Simulation summary

Crystal	Symmetry	Case	Theory	Remark	Result
silver tin arsenide (AgSn2As3)	Cc, monoclinic	-	PET-OMat-S (machine-learned potential)	-	lowest zone-centre optic mode frequency (negative when imaginary) 25.22 cm-1
SnPbSeS	Pmm2, orthorhombic	biaxially strained by +3% in the (100) plane, cell otherwise fixed	DFT-r2SCAN	-	lowest zone-centre optic mode frequency (negative when imaginary) -129.4 cm-1
Li2CdSn	F-43m	-	SevenNet-0 (machine-learned potential)	-	lowest zone-centre optic mode frequency (negative when imaginary) 100.4 cm-1
Sr2AgCd intermetallic	Amm2, orthorhombic	-	DFT-r2SCAN	-	lowest zone-centre optic mode frequency (negative when imaginary) 68.08 cm-1
SnSbTe3	P21/m, monoclinic	in the GeSbTe3 lattice	rVV10	-	lowest zone-centre optic mode frequency (negative when imaginary) 30.70 cm-1
greenockite (cadmium(II) sulfide)	-	-2% uniaxial strain parallel to [0001]	DFT-PBEsol	-	lowest zone-centre optic mode frequency (negative when imaginary) 40.85 cm-1
Y2Ru2Zn intermetallic	Immm, orthorhombic	+3.6% shear, axes [010] and [100]	DFT-HSE06	-	lowest zone-centre optic mode frequency (negative when imaginary) 110.1 cm-1
Hg2Zn3S2Se3	R3m	on the lattice of Cd2Zn3S2Se3	DFT-PBEsol	-	lowest zone-centre optic mode frequency (negative when imaginary) 20.34 cm-1
LiInCu4 intermetallic	F-43m, cubic	-	DFT-PBEsol	-	lowest zone-centre optic mode frequency (negative when imaginary) 86.55 cm-1
Fe2Si	P-3m1	+1% biaxial strain in the (0001) plane	DFT-HSE06	doubtful: the cells may be in different spin or electronic states, so their differences needn't come from the stated change	lowest zone-centre optic mode frequency (negative when imaginary) 124.8 cm-1
Ru3Zn intermetallic	I4/mmm, tetragonal	-	PET-OMat-S (machine-learned potential)	-	lowest zone-centre optic mode frequency (negative when imaginary) 97.57 cm-1
ordered InSe0.75S0.25	R3m, rhombohedral	at p = 1.5 GPa	PET-MAD-S 1.6+D3(BJ) (machine-learned potential)	-	lowest zone-centre optic mode frequency (negative when imaginary) 24.20 cm-1
Sr2SnO4	Cmce	-	MACE-MPA-0+D3(BJ) (machine-learned potential)	-	lowest zone-centre optic mode frequency (negative when imaginary) -34.60 cm-1
CdBeSSe	Pmc21, orthorhombic	-	DFT-PBEsol	-	lowest zone-centre optic mode frequency (negative when imaginary) 50.59 cm-1; mean clamped-ion dielectric constant 6.417; isotropically averaged refractive index n(λ → ∞) 2.533
SrAuZnGa	R3m	-	BEEF-vdW	-	lowest zone-centre optic mode frequency (negative when imaginary) 51.17 cm-1
Mg6SO3Se2	P1, triclinic	biaxially strained by +3% in the (100) plane, cell otherwise fixed	DFT-PBEsol	-	lowest zone-centre optic mode frequency (negative when imaginary) 68.29 cm-1; mean clamped-ion dielectric constant 4.558; isotropically averaged refractive index n(λ → ∞) 2.135
barium aluminum niobate (Ba2AlNbO6)	Fm-3m, cubic	+3% uniaxial strain parallel to [111]	DFT-PBEsol	-	lowest zone-centre optic mode frequency (negative when imaginary) 120.2 cm-1; mean clamped-ion dielectric constant 4.949; isotropically averaged refractive index n(λ → ∞) 2.225; double refraction (ne − no) 0.013
zinc metasilicate (ZnSiO3)	Pm-3m, cubic	-	DFT-PBEsol	-	lowest zone-centre optic mode frequency (negative when imaginary) -243.1 cm-1
ordered In0.25Ga0.75P	P-43m, cubic	in the InGa3As4 lattice	DFT-PBEsol	-	lowest zone-centre optic mode frequency (negative when imaginary) 85.89 cm-1
TaPt intermetallic	R-3m, rhombohedral	-	PET-OMat-S (machine-learned potential)	-	lowest zone-centre optic mode frequency (negative when imaginary) 75.24 cm-1
tin magnesium oxide (Sn3MgO4)	Amm2, orthorhombic	-	r2SCAN+rVV10	-	lowest zone-centre optic mode frequency (negative when imaginary) 84.78 cm-1
strontium palladium phosphide (SrPdP)	I41md, tetragonal	ε = -1.5% along [100], all other strain components zero	MACE-MPA-0 (machine-learned potential)	-	lowest zone-centre optic mode frequency (negative when imaginary) 82.93 cm-1
copper thallium telluride (CuTlTe2)	I-42d, tetragonal	under biaxial strain of -1.5% in the (001) plane	DFT (LDA)	-	lowest zone-centre optic mode frequency (negative when imaginary) 37.73 cm-1
MoRu3	P63/mmc	-	DFT-HSE06	-	lowest zone-centre optic mode frequency (negative when imaginary) 121.7 cm-1
Ru2LuGeSi	I4mm, tetragonal	-	SevenNet-0 (machine-learned potential)	-	lowest zone-centre optic mode frequency (negative when imaginary) 55.63 cm-1
ordered Hg0.75Zn0.25Se0.25Te0.75	Pmm2, orthorhombic	under biaxial strain of +0.8% in the (001) plane	DFT-r2SCAN	-	lowest zone-centre optic mode frequency (negative when imaginary) 18.00 cm-1
ScMgNS	P4/mmm, tetragonal	-	DFT-r2SCAN	-	lowest zone-centre optic mode frequency (negative when imaginary) -208.9 cm-1
Ti6Si2C	P-62m	-	DFT-PBEsol	-	lowest zone-centre optic mode frequency (negative when imaginary) 184.6 cm-1; phonon resistivity ρph perpendicular to c at T = 300 K 54.75 μΩ cm; ρph(300 K) along c 8.255 μΩ cm; electron-phonon coupling constant λ 0.151; conduction-electron mean free path at 300 K 10.83 nm
Sc2MgSiO6	R-3, rhombohedral	-	DFT-PBEsol	-	lowest zone-centre optic mode frequency (negative when imaginary) 218.8 cm-1; mean clamped-ion dielectric constant 4.262; isotropically averaged refractive index n(λ → ∞) 2.065; double refraction (ne − no) -0.091
cadmium aluminum sulfide (CdAl2S4)	P-42m, tetragonal	-	DFT-r2SCAN	-	lowest zone-centre optic mode frequency (negative when imaginary) 84.65 cm-1; mean clamped-ion dielectric constant 4.663; isotropically averaged refractive index n(λ → ∞) 2.159; double refraction (ne − no) 0.009
Cu3Zn2Al intermetallic	Cmmm, orthorhombic	in the Au3Zn2Al lattice	PET-OMAD-S (machine-learned potential)	-	lowest zone-centre optic mode frequency (negative when imaginary) -33.06 cm-1
ordered Hg0.4Zn0.6Se0.8Te0.2	R3m, rhombohedral	under biaxial strain of -0.5% in the (0001) plane	SevenNet-l3i5+D3(BJ) (machine-learned potential)	-	lowest zone-centre optic mode frequency (negative when imaginary) 17.65 cm-1